First-principles data

r²SCAN+rVV10 run on CuAlTe₂ (001) (I-42d)/CdS (100) (F-43m) heterojunction, lattice match 2 (remark: not checked against measurements) finished: valence band offset ΔE_v (positive if lower in the substrate) = 1.78 eV, conduction band offset ΔE_c (positive if lower in the substrate) = 1.82 eV